formula, symmetry, functional, result
Cu2MnSiSe2Te2, "Fmm2, #42", PBEsol, unit cell volume 751.0 Å³; number of formula units Z 4
hexagonal CsVCl3, P63/mmc, r2SCAN, unit cell volume 282.2 Å³; number of formula units Z 2; volume per atom 28.22 Å³
ScGaAu2O6, P2/m, SCAN+rVV10, unit cell volume (10 atoms) 120.6 Å³
ZnO, Pm-3n, PET-OMAD-S (machine-learned potential), unit cell volume (12 atoms) 174.0 Å³; volume per atom 14.50 Å³